DFT results

Q: What does HSE06 give for triclinic AgMgF6 (P-1)?
A: The maximum absolute local magnetic moment on Ag (atomic-sphere integration) is 0.41 μ_B and the maximum absolute local magnetic moment on F (atomic-sphere integration) is 0.22 μ_B.

Q: What does HSE06 give for CaCo3(P2O7)2 (P21/c)?
A: The maximum absolute local magnetic moment on Co (atomic-sphere integration) is 2.65 μ_B.

Task: estimate the HSE06 result for trigonal Rb3Ag2FeF9 (P-3m1).
Answer: maximum absolute local magnetic moment on Fe (atomic-sphere integration) 4.09 μ_B, maximum absolute local magnetic moment on Ag (atomic-sphere integration) 0.28 μ_B and maximum absolute local magnetic moment on F (atomic-sphere integration) 0.11 μ_B

Q: What does HSE06 give for MgFeTi(PO4)3 (R3c)?
A: The maximum absolute local magnetic moment on Fe (atomic-sphere integration) is 4.04 μ_B.

Q: What does HSE06 give for AgMn3(CO3)4 (R32)?
A: The maximum absolute local magnetic moment on Mn (atomic-sphere integration) is 4.04 μ_B.

Q: What does HSE06 give for monoclinic K4PtO4 (C2/m)?
A: The maximum absolute local magnetic moment on Pt (atomic-sphere integration) is 0.72 μ_B and the maximum absolute local magnetic moment on O (atomic-sphere integration) is 0.35 μ_B.

Q: What does HSE06 give for Sc3Te4 (C2/m)?
A: The maximum absolute local magnetic moment on Sc (atomic-sphere integration) is 0.34 μ_B.

Q: What does HSE06 give for tetragonal Mg6NiCrO8 (P4/mmm)?
A: The maximum absolute local magnetic moment on Cr (atomic-sphere integration) is 3.04 μ_B, the maximum absolute local magnetic moment on Ni (atomic-sphere integration) is 1.56 μ_B and the maximum absolute local magnetic moment on O (atomic-sphere integration) is 0.10 μ_B.

Task: estimate the HSE06 result for Ce6BiS12 (R-3).
Answer: maximum absolute local magnetic moment on Ce (atomic-sphere integration) 0.84 μ_B and maximum absolute local magnetic moment on S (atomic-sphere integration) 0.12 μ_B

Q: What does HSE06 give for hexagonal Ba3YIr2O9?
A: The maximum absolute local magnetic moment on Ir (atomic-sphere integration) is 0.19 μ_B.

Q: What does HSE06 give for triclinic Ca6Co3RhO12 (P-1)?
A: The maximum absolute local magnetic moment on Co (atomic-sphere integration) is 2.52 μ_B, the maximum absolute local magnetic moment on Rh (atomic-sphere integration) is 0.86 μ_B and the maximum absolute local magnetic moment on O (atomic-sphere integration) is 0.10 μ_B.

Task: estimate the HSE06 result for cubic ScNi4Sb (F-43m).
Answer: maximum absolute local magnetic moment on Ni (atomic-sphere integration) 0.71 μ_B